{"compound": "Mo₃Ni₃P₂S", "space_group": "#189", "method": "DFT (r2SCAN)", "volume of the unit cell (9 atoms) [Å³]": 109.8}
{"compound": "IrSbS", "space_group": "#29", "method": "PET-OMAD-S (machine-learned potential)", "volume of the unit cell (12 atoms) [Å³]": 219.0, "volume per atom [Å³]": 18.25}
{"compound": "NiAs-type NbS", "method": "PET-OMAD-S (machine-learned potential)", "volume of the unit cell (4 atoms) [Å³]": 60.54, "volume per atom [Å³]": 15.14}
{"compound": "ZrTiSi₂", "space_group": "#47", "method": "DFT-PBEsol", "volume of the unit cell (4 atoms) [Å³]": 63.28}
{"compound": "SnPb₂O₄", "space_group": "#26", "method": "MACE-MPA-0 (machine-learned potential)", "volume of the unit cell (28 atoms) [Å³]": 539.2}
{"compound": "Rb₂NaTmCl₆", "space_group": "#225", "method": "r2SCAN+rVV10", "volume of the unit cell (Z = 4) [Å³]": 1143}
{"compound": "Ba₂N₃", "space_group": "#2", "method": "DFT (LDA)", "volume of the unit cell [Å³]": 213.7, "number of atoms in the cell": 10, "volume per atom [Å³]": 21.37}
{"compound": "TiB₄", "space_group": "#12", "method": "DFT (r2SCAN)", "volume of the unit cell (Z = 2) [Å³]": 78.60}
{"compound": "Ti₄CrGa₃", "space_group": "#139", "method": "DFT (r2SCAN)", "volume of the unit cell (Z = 2) [Å³]": 240.1}
{"compound": "ScYAl₂O₆", "space_group": "#123", "method": "DFT-PBEsol", "volume of the unit cell [Å³]": 97.42, "number of atoms in the cell": 10, "volume per atom [Å³]": 9.742}
{"compound": "CuScS₂", "space_group": "#122", "method": "HSE12s", "volume of the unit cell [Å³]": 343.1, "number of atoms in the cell": 16}
{"compound": "Rh₇Si", "space_group": "#25", "method": "MACE-MPA-0 (machine-learned potential)", "volume of the unit cell [Å³]": 110.7, "number of atoms in the cell": 8}
{"compound": "TaNbC₂", "space_group": "#194", "method": "DFT (r2SCAN)", "volume of the unit cell [Å³]": 89.20, "number of atoms in the cell": 8}
{"compound": "FeB2", "space_group": "P6/mmm", "method": "DFT-PBEsol", "volume of the unit cell [Å³]": 21.33, "number of formula units Z": 1, "volume per atom [Å³]": 7.110}
{"compound": "Ca₅Ge₂HI", "space_group": "#140", "method": "DFT (r2SCAN)", "volume of the unit cell [Å³]": 981.4, "number of atoms in the cell": 36}
{"compound": "Ti₇S₁₃", "space_group": "#150", "method": "r2SCAN+rVV10", "volume of the unit cell (Z = 2) [Å³]": 863.2}
{"compound": "ZnGa₂GeN₄", "space_group": "#121", "method": "DFT (r2SCAN)", "volume of the unit cell [Å³]": 181.5, "number of atoms in the cell": 16}
{"compound": "Mo3Cr3Sn2", "space_group": "R32", "method": "DFT (r2SCAN)", "volume of the unit cell (hexagonal axes, Z = 3) [Å³]": 361.9, "volume per atom [Å³]": 15.08}
{"compound": "Ga₂AlN₃", "space_group": "#20", "method": "DFT-PBEsol", "volume of the unit cell [Å³]": 265.7, "number of atoms in the cell": 24}
{"compound": "Dy₃Tl₅", "space_group": "#63", "method": "DFT-PBE", "volume of the unit cell (Z = 4) [Å³]": 869.8, "volume per atom [Å³]": 27.18}
{"compound": "Sc₂O₃", "space_group": "#167", "method": "r2SCAN+D3(BJ)-ATM", "volume of the unit cell (hexagonal axes) [Å³]": 348.0, "number of atoms in the cell": 30}
{"compound": "LaHf₂Zn", "space_group": "#123", "method": "AM05", "volume of the unit cell (4 atoms) [Å³]": 86.69}
{"compound": "Ir₇Rh₃", "space_group": "#12", "method": "DFT (r2SCAN)", "volume of the unit cell (20 atoms) [Å³]": 280.9}
{"compound": "Cu4NiAgAl6", "space_group": "I4/mmm", "method": "DFT (r2SCAN)", "volume of the unit cell (24 atoms) [Å³]": 317.7}
{"compound": "Hg₃SeTe₂", "space_group": "#44", "method": "PET-OMAD-S (machine-learned potential)", "volume of the unit cell [Å³]": 391.5, "number of atoms in the cell": 12}
{"compound": "Fe₅Sn", "space_group": "#164", "method": "DFT (r2SCAN)", "volume of the unit cell [Å³]": 78.84, "number of formula units Z": 1}
{"compound": "GaIn₂N₃", "space_group": "#164", "method": "PET-OMAD-S+D3(BJ) (machine-learned potential)", "volume of the unit cell [Å³]": 67.64, "number of formula units Z": 1}
{"compound": "Fe₄Ge₃O₁₂", "space_group": "#1", "method": "r2SCAN+U", "volume of the unit cell [Å³]": 203.3, "number of formula units Z": 1, "volume per atom [Å³]": 10.70}
{"compound": "Zn₃CdSn₈", "space_group": "#221", "method": "vdW-DF3-opt1", "volume of the unit cell [Å³]": 304.1, "number of formula units Z": 1}
{"compound": "V₂O₅", "space_group": "#139", "method": "DFT-PBE", "volume of the unit cell (Z = 2) [Å³]": 220.1}
{"compound": "ZnPt", "space_group": "Pm-3m", "method": "MACE-MPA-0 (machine-learned potential)", "volume of the unit cell (2 atoms) [Å³]": 29.11, "volume per atom [Å³]": 14.56}
{"compound": "Ni2ZnGe", "space_group": "Fm-3m", "method": "DFT (r2SCAN)", "volume of the unit cell (Z = 4) [Å³]": 188.8}